Simulation summary

| compound | space group | case | functional | remark | result |
|---|---|---|---|---|---|
| W–Si metallic glass (79 at.% W and 21 at.% Si) | - | - | r2SCAN | a learned potential made the glass | density ρ 16.172 g cm⁻³; average number of nearest neighbors per atom 12.49; average distance between bonded atoms 2.824 Å; formation energy 0.216 eV/atom |
| BaSi(BO3)2 | R-3 | - | r2SCAN shifted to the HSE06 gap | - | direct absorption onset at α = 1 μm⁻¹ 7.23 eV; computed absorption edge offset above Eg 0.55 eV; direct absorption onset at α = 10 μm⁻¹ 7.80 eV; direct-transition absorption coefficient α(589 nm) 0.00 per μm; photovoltaic efficiency limit of a 0.5 μm film from direct optical transitions 0.0 % |
| Sc3CoAg2 | P4/mmm | +2.25% biaxial strain in the (001) plane, other dimensions held | PBEsol | - | mean distance to the closest neighbouring atom 2.852 Å; shortest Co–X distance (X in the first shell) 2.747 Å; maximum first-shell bond length around cobalt 2.747 Å |
| triclinic Zn₂FeV₃O₁₁ | P-1, triclinic | - | r2SCAN+U | - | elastic constant C44 40.2 GPa; elastic constant C55 31.6 GPa; elastic constant C66 38.7 GPa; elastic constant C14 -3.1 GPa; elastic constant C15 1.7 GPa; elastic constant C16 -5.5 GPa |
| tetragonal Fe₈Ag | I4/mmm, tetragonal | -3.6% biaxial strain in the (001) plane, other dimensions held | PBEsol | - | mean distance to the closest neighbouring atom 2.352 Å; shortest Fe–X distance (X in the first shell) 2.264 Å; maximum first-shell bond length around iron 2.898 Å |
| monoclinic GaVO₃ | P2₁/m, monoclinic | - | r2SCAN+U | - | ΔE_hull 114 meV/atom; density ρ 4.93 g cm⁻³ |
| tetragonal ZrIr₂Zn | P4/mmm, tetragonal | +1.5% biaxial strain in the (110) plane, other dimensions held | PBEsol | without LO-TO splitting | highest phonon wavenumber at q = 0 (without LO–TO splitting) 215 1/cm |
| BaSr2PbBr8 | Pmmm | - | r2SCAN+rVV10 | - | effective mass of electrons 1.30 m_e |
| double perovskite La₂MgPtO₆ | - | - | r2SCAN | - | lattice thermal conductivity along the a axis at room temperature from the Boltzmann transport equation with r2SCAN 5.42 W/mK; κL along b at room temperature (r2SCAN, phonon BTE) 4.27 W/mK; lattice thermal conductivity along [001] at room temperature obtained by solving the BTE with r2SCAN force constants 5.49 W/mK; phonon mean free path at 50% cumulative lattice thermal conductivity at room temperature (BTE, r2SCAN) 55.7 nm; r2SCAN-BTE orientationally averaged lattice thermal conductivity at room temperature in the isotopically pure limit 5.02 W/mK; four-phonon contribution to the total scattering rate of heat-carrying phonons at room temperature (BTE, r2SCAN) 5.8 % |
| tetragonal KNaEuNbO₅ | P4/nmm, tetragonal | - | r2SCAN | - | ΔE_hull 0.0 meV/atom; cohesive energy per atom 5.51 eV/atom; density ρ 4.85 g cm⁻³ |
| C15 LaPt₂ | - | - | PBEsol | - | formation enthalpy -1.08 eV/atom |
| tetragonal Mg₂YPt₂ | I4/mmm, tetragonal | - | PET-OMat-S (machine-learned potential) | - | GH 21.35 GPa; E_Hill 59.39 GPa; C11 106.8 GPa; C12 80.30 GPa; C13 71.16 GPa; C33 167.2 GPa |